First-principles data

Task: estimate the MACE-MPA-0 (machine-learned potential) result for Y2NiAuC [P4/mmm].
Answer: volume of the conventional unit cell (Z = 1) 92.64 Å³ and volume per atom 18.53 Å³

Q: What does PBEsol give for HfPdSi [Pnma]?
A: The volume of the conventional unit cell (Z = 4) is 188.8 Å³.

Q: What does GFN1-xTB (tight binding) give for WSSe [R3m] (remark: doubtful: it relaxed to a cell whose proportions differ from the given one's by over 8%)?
A: The volume of the conventional unit cell (hexagonal axes) is 157.8 Å³ and the number of atoms in the cell is 9.

Task: estimate the r2SCAN+rVV10 result for CaSnSiS4 [P21/m].
Answer: volume of the conventional unit cell 320.2 Å³ and number of atoms in the cell 14

Task: estimate the r2SCAN+rVV10 result for TaNi4 [R-3m].
Answer: volume of the conventional unit cell (hexagonal axes) 182.5 Å³ and number of formula units Z 3

Task: estimate the PBEsol result for PbSi11 [P3m1].
Answer: volume of the conventional unit cell (12 atoms) 255.3 Å³

Q: What does PBE+D3(BJ) give for ordered In0.25Ga0.75Se [P3m1]?
A: The volume of the conventional unit cell (8 atoms) is 204.8 Å³.

Q: What does r²SCAN give for WNi2Ir [Pmmn]?
A: The volume of the conventional unit cell is 101.3 Å³ and the number of atoms in the cell is 8.

Q: What does AM05 give for Cs2Ag2TiS4 [P42/mcm]?
A: The volume of the conventional unit cell (18 atoms) is 493.7 Å³ and the volume per atom is 27.43 Å³.

Q: What does PET-OMat-S (machine-learned potential) give for antiperovskite Fe3PdN?
A: The volume of the conventional unit cell is 58.04 Å³ and the number of atoms in the cell is 5.

Q: What does PBEsol give for BaSrZr2O6 [R3m]?
A: The volume of the conventional unit cell (hexagonal axes, 30 atoms) is 432.4 Å³.

Q: What does MS-PBEl give for B2SiGe3P2 [C2]?
A: The volume of the conventional unit cell is 263.8 Å³ and the number of formula units Z is 2.

Task: estimate the MACE-MPA-0 (machine-learned potential) result for Mg2Pt2ZnIn [P-4m2].
Answer: volume of the conventional unit cell (Z = 1) 122.1 Å³

Q: What does r²SCAN give for CaSn4Se5 [R-3m]?
A: The volume of the conventional unit cell (hexagonal axes, Z = 3) is 820.5 Å³.

Q: What does PET-OMAD-S (machine-learned potential) give for KCuSiC [P4mm]?
A: The volume of the conventional unit cell (4 atoms) is 107.3 Å³.

Q: What does EAM (force field) give for W7Ta [C2/m]?
A: The volume of the conventional unit cell is 257.0 Å³ and the number of atoms in the cell is 16.